Simulation summary

compound; symmetry; system; functional; remark; result
HgInPb3Bi; P-6; (10-11) surface; LDA; -; surface energy 0.48 J/m2
rhombohedral V2CSe2; #166; on the lattice of Nb2CSe2; rVV10; -; density of states within about 0.2 eV of the Fermi level 0.474 states/eV per atom
TaNbRu2; P4/mmm; -; r2SCAN; -; "shear modulus 89.2 GPa; Young's modulus 239 GPa; Poisson ratio 0.34; density 12.5 g/cm³; hydrostatic bulk modulus 248 GPa; universal anisotropy index 0.37"
trigonal Li17Ag3Sn6; #157; -; r2SCAN; -; "mean Bader charge (Li) 0.85 e; mean Bader charge (Ag) -0.97 e; mean Bader charge (Sn) -1.93 e"
NaTl-type LiAl; -; +2.25% biaxial strain in the (110) plane; r2SCAN+D3(BJ)-ATM; -; "density of states within about 0.2 eV of the Fermi level 0.153 states/eV per atom; mean Fermi velocity 5.435 10⁵ m/s; Drude plasma energy (mean over directions) 2.676 eV; energy relative to the unstrained cell 6.410 meV/atom; mean in-plane stress, positive in tension 2.812 GPa"
Nb3Si; Pmmn; -; PET-MAD-S 1.6 (machine-learned potential); -; energy of formation -0.22 eV/atom
tau-Zr2Ni21B6; -; -; r2SCAN; -; "shear modulus 91.2 GPa; Young's modulus 243 GPa; Poisson ratio 0.33; density 8.50 g/cm³; hydrostatic bulk modulus 242 GPa; universal anisotropy index 0.00"
tetragonal BaRhSiN; #129; -; r2SCAN; -; "unscreened plasma energy of free electrons 1.54 eV; least unscreened plasma energy over polarisations 0.75 eV; lowest plasmon 12.10 eV; sunlight absorbed by an opaque piece 62 %; daylight through a 10 nm film 38 %; width of hyperbolic range 0.00 eV"
tetragonal Zr2TiNi4Sb4; #121; -; r2SCAN; signs depend on the cell's orientation; second-harmonic coefficient (d14) -109 pm/V
tetragonal In2SnTe; #122; at 300 K; r2SCAN+rVV10; -; "cubic forces at classical thermal displacements percent of harmonic 21; four phonon percent of heat carrying phonons scattering 22; tunnelling percent of conductivity 2"
Ba3Eu2Si2N6; C2/c; 151Eu Mössbauer spectrum; r2SCAN; -; "isomer shift against EuF3 (Eu) -7.4 mm/s; quadrupole coupling (Eu) 32.58 mm/s; field gradient Vzz (Eu) 25.9 ×10²¹ V/m²; field gradient's asymmetry (Eu) 0.65"
GdNiO3; Pnma; -; r2SCAN+U; -; "field gradient Vzz (Gd) -12.1 ×10²¹ V/m²; field gradient's asymmetry (Gd) 0.26; quadrupole coupling size (Gd) 371 MHz; highest NQR line (Gd) 188 MHz"